Within DFT (r2SCAN), the scandium molybdenum silicide Sc2MoSi2 [C2/m] is found to have a mean E_vac for a set of vacancies of 2.37 eV.
Within HSE06+SOC, In0.1875Ga0.8125N/In0.25Al0.75N on GaN(10−10) is found to have a calculated bandgap of In0.1875Ga0.8125N of 2.484 eV and a calculated bandgap of In0.25Al0.75N of 3.597 eV.
the lanthanum iron silicide LaFeSi3 [Fmm2] was studied in DFT (r2SCAN), where its DOS within ~0.4 eV of EF equals 0.451 states/eV per atom and its max. Γ phonon freq. (computed cell) equals 376.9 cm-1.
Ag6MnF12 [R-3] was studied in r2SCAN+U, where its average phonon frequency ⟨ω⟩ equals 201 cm-1, its Debye temperature from the mean phonon frequency equals 385 K, its width of the largest phonon bandgap equals 68 cm-1, its E_ZPE equals 37.3 meV/atom and its specific heat at constant volume at 298 K equals 0.459 J/(g K).
La2Mg4RuPt intermetallic [Amm2] was studied in DFT (r2SCAN), where its absorptive part of the interband relative permittivity at 3 eV equals 9.5 and its absorptive part of the interband relative permittivity at 5 eV equals 5.0.
IrTa7Nb7ReO40 [P1] was studied in r2SCANh, where its calculated band gap with SOC equals 1.81 eV, its volumetric mass density equals 4.92 g/cm3 and its ΔE vs. competing phases equals 92 meV/atom.
the indium vanadium fluoride InVF4 [C2/c] was studied in r2SCAN+U, where its Curie–Weiss temperature equals -22 K.
Within DFT (r2SCAN), the sodium nickel phosphide NaNi4P3 [P4/mmm] is found to have a resistivity–mean free path product along the worst axis of 18.9 ×10⁻¹⁶ Ω m².
Cs6AlSb3 [P21/m] was studied in r2SCAN+rVV10, where its normalized first moment of the occupied Sb 5p projected density of states about the VBM equals -0.93 eV.
Within r2SCAN+U+rVV10, the thallium lead cobalt chloride TlPbCoCl5 [C2/c] is found to have a m*_DOS (electrons) of 16 m_e, an electron effective density of states (Nc) at room temperature of 1.7e+21 cm⁻³, a CB1–CB2 separation within the CBM spin channel of 0.00 eV, a hole effective mass of 3.7 m_e, a mh* (DOS) of 5.6 m_e and a valence band effective density of states Nv at room temperature of 3.3e+20 cm⁻³.
Ba2GeTe2S2 [P21/m] was studied in r2SCAN+rVV10, where its Ge–S nearest-neighbor distance equals 2.23 Å, its Ge–Te nearest-neighbor distance equals 2.57 Å and its Ba–S nearest-neighbor distance equals 3.19 Å.
Within DFT (r2SCAN), CeMn2Si2C [P4/mmm] is found to have a formation energy per atom of -0.47 eV per atom.
Within hybrid DFT (HSE06), Ca2Ga2Sn2O9 [Pbcn] is found to have a calculated bandgap energy of 4.24 eV.
YRuCoB2 [I-4m2] was studied in SevenNet-l3i5 (machine-learned potential), where its cell volume per atom equals 13.0 Å³ per atom.
AgS2O6F2 [P21/c] was studied in DFT (r2SCAN), where its hole effective mass along [001] equals 1.8 m_e and its hole mass along the b-axis equals 3.4 m_e.
Pd4CuBi [C2/m] was studied in DFT (r2SCAN), where its reflectivity at 450 nm equals 56 %, its reflectivity at 550 nm equals 58 %, its reflectivity at 633 nm equals 61 % and its reflectivity at 650 nm equals 62 %.
Within r2SCAN+U, MnV2TeO7 [P-1] is found to have an average Bader charge of Mn of 1.64 e, an average Bader charge of V of 2.15 e, an average Bader charge of Te of 2.38 e and an average Bader charge of O of -1.19 e.
Within DFT (r2SCAN), La2Ag3In [Fmmm] is found to have a reflectivity at 450 nm of 47 %, a reflectivity at 550 nm of 60 %, a reflectivity at 633 nm of 66 % and a reflectivity at 650 nm of 65 %.
Within hybrid DFT (HSE06), the potassium neptunium plutonium chloride KNpPuCl6 [P-31c] is found to have a calculated minimum direct band gap of 1.43 eV.
the tantalum molybdenum carbide TaMo2C2 [Pbcn] was studied in DFT (r2SCAN), where its magnetization M equals 0.00 μB per atom.
Sr3TaAs3O [Pnma] (T/K = 600) was studied in r2SCAN+rVV10, where its upper cut-off frequency enclosing 50% of the integrated spectral thermal conductivity κ(ω) equals 37 cm-1 and its upper cut-off frequency enclosing 90% of the integrated spectral thermal conductivity κ(ω) equals 84 cm-1.
Within r2SCAN+U shifted to the HSE06 gap, La3BiMn8O20 [Pm] is found to have a zero-frequency electronic refractive index of 2.33, an ion-clamped dielectric constant of 5.41, a real part of the complex refractive index at 589 nm of 2.45, a long-wavelength refractive-index anisotropy of 0.157, a birefringence at 589 nm of 0.178 and a reciprocal dispersive power of 13.
Within DFT (r2SCAN), LaNiZn2 [Cmcm] is found to have an absorptive part of the interband relative permittivity at 3 eV of 13 and an absorptive part of the interband relative permittivity at 5 eV of 5.8.
Within DFT (r2SCAN), ScRhCuZn [I-4m2] is found to have an elastic stiffness C11 of 170 GPa, an elastic stiffness C12 of 119 GPa, an elastic stiffness C13 of 124 GPa, an elastic stiffness C33 of 175 GPa, an elastic stiffness C44 of 69.3 GPa and an elastic stiffness C66 of 86.6 GPa.